| Crystal | Space group | Case | Theory | Remark | Result |
|---|---|---|---|---|---|
| potassium sodium cadmium fluoride K4NaCd3F12 | #229 | - | r²SCAN | - | formation energy per atom -2.61 eV/atom |
| barium nickel oxide Ba3NiO4 | #161 | (10-14) surface plane | r²SCAN | - | surface energy σ 0.73 J/m² |
| hafnium tin oxide Hf3SnO8 | #3 | Sn_{i} center | r2SCAN with HSE06 band edges | further charges may be stable | ZPL (h⁺ capture at q = +2) 2.86 eV; lattice relaxation energy for hole capture by the +2 charge state 1.24 eV; ⟨ħω⟩ (h⁺ capture, initial q = +2) 60 meV; Huang–Rhys factor (lower bound) for hole capture in the +2 charge state 20.8; classical NMP hole-capture barrier (initial charge state +2) 0.53 eV; emission peak energy for radiative hole capture in charge state +2 1.62 eV |
| iron selenide Fe3Se | #63 | - | optPBE-vdW | doubtful: it relaxed to a cell whose proportions differ from the given one's by over 8% | magnetic moment 1.89 μ_B/atom |
| intermetallic FePtAl2 | #123 | - | r²SCAN | - | formation energy per atom -0.64 eV/atom |
| Li12Mn2O9 | P1 | - | r2SCAN+U | - | me* 11.00 m_0 |
| magnesium copper oxide Mg3CuO4 | #221 | - | HSE06 | - | volume 9.2 Å3/atom |
| Bi4Te3Se3 | R3m | electrons | r2SCAN + SOC | The undoped crystal's own electrons and holes change the coefficient by 10 μV/K or more up to 10¹⁹ per cm³ at 300 K, up to 10¹⁹ at 600 K and up to 10²⁰ at 900 K, and the second set's often at heavier doping and lower temperature too. Those values, of which some even have their sign reversed, hang on the gap, and on giving electrons and holes the same relaxation time. r2SCAN usually makes a gap too narrow. HSE06 gives these bands a gap of 0.17 eV | Seebeck coefficient α for a doping density of 1e+20/cm³ at 900 K -122 μV/K |
| Pb6SSeTe4 | #8 | ε_biax = -1% in the (100) plane | SCAN+rVV10 | - | calculated VBM–CBM gap 0.63 eV |
| SnNa2GeP2 | #6 | - | r2SCAN+rVV10 | - | volume 23.3 Å3/atom |
| intermetallic Zr3Sn | #221 | - | r²SCAN | - | unscreened free-electron (Drude) plasma energy 4.12 eV; energy of the lowest plasmon mode 16.08 eV; plasmonic FOM (−Re ε/Im ε) at 633 nm 0.11; solar absorptance at zero transmittance 39 %; light transmittance τv of a 10 nm layer 27 %; average interband ε₂ between 800 and 2500 nm 44 |
| yttrium scandium zirconium arsenide YScZr2As4 | #10 | - | r²SCAN | - | normalized first moment of the occupied As 4s projected density of states about EF -11.53 eV; As 4p orbital occupancy per atom 3.9; normalized first moment of the occupied As 4p projected density of states about EF -3.53 eV |
| copper magnesium tungsten oxide CuMg2WO6 | #14 | - | r2SCAN+U | - | magnitude of the Mg quadrupole coupling constant 6.63 MHz; highest nuclear quadrupole resonance frequency of magnesium 1.83 MHz; zz component of the W electric-field-gradient tensor in its principal axis system 26.4 ×10²¹ V/m²; asymmetry parameter of the electric field gradient at W 0.70 |
| technetium phosphide Tc2P3 | #12 | - | r²SCAN | - | unscreened free-electron (Drude) plasma energy 2.60 eV; minimum Drude plasma frequency over polarization directions 1.77 eV; solar absorptance at zero transmittance 56 %; light transmittance τv of a 10 nm layer 28 %; average interband ε₂ between 800 and 2500 nm 15 |
| MnGeN2 | #33 | - | r²SCAN | - | one-dimensional r.m.s. amplitude of vibration of manganese atoms at 0 K 0.043 Å; one-dimensional r.m.s. amplitude of vibration of germanium atoms at 0 K 0.034 Å; one-dimensional r.m.s. amplitude of vibration of nitrogen atoms at 0 K 0.051 Å |
| VIr3/ZnO(000-1) interface | - | - | r2SCAN with HSE06 band edges | this method failed its lab check | n-SBH 0.23 eV; p-SBH 2.27 eV |
| tantalum rhodium germanide TaRhGe | #62 | - | HSE06 + SOC | - | undoped a-axis Seebeck coefficient at 300 K 26 μV/K; undoped a-axis Seebeck coefficient at 600 K 27 μV/K; undoped a-axis Seebeck coefficient at 900 K 23 μV/K; undoped thermopower at 300 K with ∇T along b 10 μV/K; undoped thermopower at 600 K with ∇T along b 5 μV/K; undoped thermopower at 900 K with ∇T along b -1 μV/K |
| intermetallic Tm2Os3Ga10 | #127 | - | r²SCAN | - | density of electronic states at εF 0.18 per eV per atom |
| manganese hafnium titanium oxide MnHfTiO6 | #102 | - | r2SCAN+U | - | dE_g/dP 23.1 meV/GPa; calculated change in band gap per unit volumetric strain -5.28 eV; calculated derivative of the smallest direct gap with respect to ln V -5.28 eV; logarithmic derivative of the magnetic moment with respect to volume 0.57; bulk modulus −V(∂P/∂V) 229 GPa |
| magnesium beryllium mercury sulfide Mg2BeHgS4 | #160 | - | GGA-PBEsol | - | mh* (harmonic average over directions) 0.648 m_0; polycrystalline shear modulus in the Voigt-Reuss-Hill approximation 18.23 GPa; Young's modulus E in the Hill approximation 49.89 GPa; elastic tensor component C11 85.36 GPa; elastic tensor component C12 48.27 GPa |
| intermetallic VFeNiGa | #119 | - | r2SCAN + SOC | - | Ni orbital magnetic moment (spin quantization axis along c) 0.011 μ_B; orbital magnetic moment of nickel with spins along the a axis 0.005 μ_B |
| magnesium gold germanide MgAu6Ge2 | #12 | - | r²SCAN | - | 450 nm reflectance 60 %; 550 nm reflectance 64 %; 633 nm reflectance 66 %; 650 nm reflectance 67 % |
| titanium vanadium nitride TiV3N4 | #221 | - | r²SCAN | - | Raman efficiency of the strongest peak 0 ×10⁻⁹ per cm per sr; Raman efficiency (total) 0 ×10⁻⁹ per cm per sr |
| intermetallic SrCaGa2Sn2 | #194 | - | r²SCAN | - | average QTAIM charge of Sr 1.39 e; average QTAIM charge of Ca 1.33 e; average QTAIM charge of Ga -0.48 e; average QTAIM charge of Sn -0.89 e |
| vanadium phosphide VP2 | #12 | - | r2SCAN + SOC | The undoped crystal's own electrons and holes change the coefficient by 10 μV/K or more up to 10²¹ per cm³ at 300 K, up to 10²¹ at 600 K and up to 10²¹ at 900 K, and the second set's often at heavier doping and lower temperature too. Those values, of which some even have their sign reversed, hang on the overlap, and on giving electrons and holes the same relaxation time. r2SCAN can close a real gap. HSE06 gives these bands no gap | thermoelectric power of the undoped crystal at 300 K 0 μV/K; thermoelectric power of the undoped crystal at 600 K -10 μV/K; thermoelectric power of the undoped crystal at 900 K -7 μV/K |
| strontium iridium germanide SrIrGe | #194 | - | r²SCAN | - | plasma energy 4.79 eV; Fermi-surface rms average of vF 5.55 ×10⁵ m/s; ρ·λ 12.9 ×10⁻¹⁶ Ω m²; minimum plasma frequency 2.49 eV; plasma frequency along the direction where it is highest 5.59 eV; resistivity–mean free path product along the best axis 9.83 ×10⁻¹⁶ Ω m² |
| yttrium uranium chloride YUCl6 | #148 | - | r2SCAN+U | - | me* in the ab plane 4.0 m_0; electron effective mass me* along the c direction 4.4 m_0 |
| lanthanum yttrium palladium oxide LaY3Pd4O10 | #6 | ε_biax = +1.2% in the (001) plane | r²SCAN | - | calculated VBM–CBM gap 1.42 eV |
| Ti2N2S | #36 | - | GGA-PBEsol | - | orientationally averaged electronic relative permittivity εr,∞ 8.050; n∞ (orientational average) 2.837 |
| intermetallic YMg2Ni2 | #139 | - | r²SCAN | metallic, and in good metals electrons carry most of the heat | B/G ratio 3.53; longitudinal sound velocity 4.78 km/s; sound velocity vT (shear mode) 2.17 km/s; Debye-averaged speed of sound 2.44 km/s; Debye temperature TD 276 K; κph,min 0.73 W/m-K |
| intermetallic MnPd6Au3 | #55 | - | r²SCAN | - | volume 15.7 Å3/atom |
| calcium cobalt germanide CaCo3Ge2 | #191 | - | r²SCAN | - | density of electronic states at εF 0.42 per eV per atom |